With rVV10, we obtain for S2 Si1 [Ibam] (under 6 GPa pressure) a lowest optical phonon at the zone centre (negative if imaginary) of 142.4 cm⁻¹.
Calculations on ordered WTiS3.5Se0.5 [P3m1] ((0001) biaxial strain, ε∥ = +3%, ε⊥ = 0) with r2SCAN+D3(BJ) yield a lowest optical phonon at the zone centre (negative if imaginary) of 13.47 cm⁻¹.
Calculations on Co3 Ni1 Ru4 [Im-3m] (cell parameters taken from Co3NiMn4) with MACE-MPA-0 (machine-learned potential) yield a lowest optical phonon at the zone centre (negative if imaginary) of -159.5 cm⁻¹.
With HISS, we obtain for Ba3Y [Cmmm] a lowest optical phonon at the zone centre (negative if imaginary) of 20.96 cm⁻¹.